Computed values

Cs3AgH4 (space group Imm2)
functional: DFT-PBEsol
remark: doubtful
hole mass (harmonic mean over directions): 1.095 m_e

monoclinic B4O5F2 (space group C2/m, #12)
functional: r2SCAN+rVV10
remark: elastically unstable
elastic constant (C44): -0.8 GPa
elastic constant (C55): 17.0 GPa
elastic constant (C66): -19.6 GPa
elastic constant (C15): -2.2 GPa
elastic constant (C25): -0.2 GPa
elastic constant (C35): -6.3 GPa

trigonal titanium chromium aluminum carbide TiCrAlC (space group P-3m1, #164)
functional: rSCAN
remark: doubtful: it includes the strain energy of another functional's geometry
energy of formation: -0.44 eV per atom

trigonal lithium thallium mercury fluoride LiTlHgF6 (space group P-31c, #163)
functional: hybrid DFT (HSE06)
theoretical band gap: 3.48 eV

monoclinic ordered Sr0.5Ca0.5YS2 (space group P2/m, #10)
functional: DFT (r2SCAN)
wavelength (dip in reflectance): 490 nm
reflectance (dip in reflectance): 3 %

hexagonal ordered LiSrAs0.5P0.5 (space group P-6m2, #187)
functional: DFT (r2SCAN)
field gradient Vzz (Sr): -1.47 ×10²¹ V/m²
field gradient's asymmetry (Sr): 0.00
quadrupole coupling size (Sr): 10.9 MHz
highest NQR line (Sr): 1.81 MHz
field gradient Vzz (As): 4.00 ×10²¹ V/m²
field gradient's asymmetry (As): 0.00

tetragonal YPaN2Se (space group I4mm, #107)
functional: DFT (r2SCAN)
energy above hull: 0.0 meV/atom
cohesive energy: 6.56 eV/atom
density: 7.71 g/cm³
formation energy with spin-orbit coupling: -2.053 eV/atom

amorphous Sb17Te47Se36
functional: r2SCAN+rVV10
density: 5.463 g/cm³
Young's modulus: 18.095 GPa
mean coordination: 2.347
mean bond length: 2.713 Å

rhombohedral strontium bismuth oxide SrBiO3 (space group R3, #146)
functional: DFT (r2SCAN)
elastic constant (C11): 168 GPa
elastic constant (C12): 107 GPa
elastic constant (C13): 58.8 GPa
elastic constant (C33): 112 GPa
elastic constant (C44): 40.9 GPa
elastic constant (C14): -0.6 GPa

Li2SnS3 (space group C2/c), holes
functional: r2SCAN + spin-orbit coupling
Seebeck coefficient at 900 K (doping 1e+18 per cm³): 818 μV/K
Seebeck coefficient at 900 K (doping 1e+19 per cm³): 620 μV/K
Seebeck coefficient at 900 K (doping 1e+20 per cm³): 422 μV/K
Seebeck coefficient at 900 K (doping 1e+21 per cm³): 227 μV/K

tetragonal Mo-Rh-Al compound MoRh3Al2 (space group P4/mmm, #123), Cu(Rh) center (13-fold site), sublattice concentration 1/12
functional: r2SCAN+rVV10
substitution energy: 1.54 eV

hexagonal cesium samarium sulfide CsSmS2 (space group P63/mmc, #194), valence-band holes
functional: r2SCAN + spin-orbit coupling
highest power factor over relaxation time (300 K): 7.6 ×10¹⁰ W/(m K² s)
highest power factor over relaxation time (600 K): 21 ×10¹⁰ W/(m K² s)
highest power factor over relaxation time (900 K): 37 ×10¹⁰ W/(m K² s)